{"formula": "Sr2CeCu2Se5", "sg": "C2/m", "xc": "r2SCAN shifted to the HSE06 gap", "refractive index in the long-wavelength limit": 2.83, "high-frequency dielectric constant ε∞": 7.99, "refractive index at 589 nm": 2.76, "static electronic birefringence": 0.433, "Δn(589 nm)": 0.227, "threshold energy for direct absorption of 1 per micrometer [eV]": 1.29}
{"formula": "potassium mercury indium sulfide (KHg2InS4)", "sg": "I222, orthorhombic", "xc": "r2SCAN+rVV10 shifted to the HSE06 gap", "refractive index in the long-wavelength limit": 2.33, "high-frequency dielectric constant ε∞": 5.44, "refractive index at 589 nm": 2.48, "static electronic birefringence": 0.402, "Δn(589 nm)": 0.479, "Abbe number": 12}
{"formula": "Tl4TeBr2", "sg": "I-42d, tetragonal", "xc": "r2SCAN+rVV10 shifted to the HSE06 gap", "refractive index in the long-wavelength limit": 2.87, "high-frequency dielectric constant ε∞": 8.26, "refractive index at 589 nm": 3.40, "static electronic birefringence": 0.110, "Δn(589 nm)": 0.092, "threshold energy for direct absorption of 1 per micrometer [eV]": 1.82}
{"formula": "Sr6Al7O16F", "sg": "I-42d, tetragonal", "xc": "r2SCAN shifted to the HSE06 gap", "refractive index in the long-wavelength limit": 1.60, "high-frequency dielectric constant ε∞": 2.56, "refractive index at 589 nm": 1.62, "static electronic birefringence": 0.001, "Δn(589 nm)": 0.001, "Abbe number": 57}
{"formula": "C16H22ORu", "sg": "P-1", "xc": "r2SCAN+rVV10 shifted to the HSE06 gap", "refractive index in the long-wavelength limit": 1.83, "high-frequency dielectric constant ε∞": 3.35, "refractive index at 589 nm": 1.87, "static electronic birefringence": 0.101, "Δn(589 nm)": 0.118, "Abbe number": 29}
{"formula": "C8H14ClGaN6S2", "sg": "P-1", "xc": "r2SCAN+rVV10 shifted to the HSE06 gap", "refractive index in the long-wavelength limit": 1.97, "high-frequency dielectric constant ε∞": 3.88, "refractive index at 589 nm": 2.30, "static electronic birefringence": 0.617, "Δn(589 nm)": 1.276, "threshold energy for direct absorption of 1 per micrometer [eV]": 2.32}
{"formula": "alpha-copper arsenate", "sg": "P2_1/c, monoclinic", "lab value": "refractive index = 1.9 (lammerite, at 589 nm)", "xc": "r2SCAN shifted to the HSE06 gap", "refractive index in the long-wavelength limit": 1.96, "high-frequency dielectric constant ε∞": 3.85, "refractive index at 589 nm": 2.02, "static electronic birefringence": 0.174, "Δn(589 nm)": 0.203, "Abbe number": 22}
{"formula": "InAsF6", "sg": "R-3, rhombohedral", "xc": "r2SCAN shifted to the HSE06 gap", "refractive index in the long-wavelength limit": 1.62, "high-frequency dielectric constant ε∞": 2.63, "refractive index at 589 nm": 1.65, "static electronic birefringence": 0.005, "Δn(589 nm)": 0.004, "Abbe number": 28}
{"formula": "C14H18Br2N2S2", "sg": "P-1, triclinic", "xc": "r2SCAN+rVV10 shifted to the HSE06 gap", "refractive index in the long-wavelength limit": 1.86, "high-frequency dielectric constant ε∞": 3.44, "refractive index at 589 nm": 1.96, "static electronic birefringence": 0.483, "Δn(589 nm)": 0.681, "threshold energy for direct absorption of 1 per micrometer [eV]": 3.09}
{"formula": "C8H10Cu2I3NO2", "sg": "P-1, triclinic", "xc": "r2SCAN+rVV10 shifted to the HSE06 gap", "refractive index in the long-wavelength limit": 1.98, "high-frequency dielectric constant ε∞": 3.93, "refractive index at 589 nm": 1.95, "static electronic birefringence": 0.125, "Δn(589 nm)": 0.376, "threshold energy for direct absorption of 1 per micrometer [eV]": 1.39}
{"formula": "YCrI6", "sg": "C2", "xc": "r2SCAN+U+rVV10 shifted to the HSE06 gap", "refractive index in the long-wavelength limit": 2.27, "high-frequency dielectric constant ε∞": 5.15, "refractive index at 589 nm": 2.74, "static electronic birefringence": 0.063, "Δn(589 nm)": 0.156, "threshold energy for direct absorption of 1 per micrometer [eV]": 2.13}
{"formula": "C2H6O2S", "sg": "Cmcm", "xc": "r2SCAN+rVV10 shifted to the HSE06 gap", "refractive index in the long-wavelength limit": 1.59, "high-frequency dielectric constant ε∞": 2.54, "refractive index at 589 nm": 1.61, "static electronic birefringence": 0.038, "Δn(589 nm)": 0.039, "Abbe number": 70}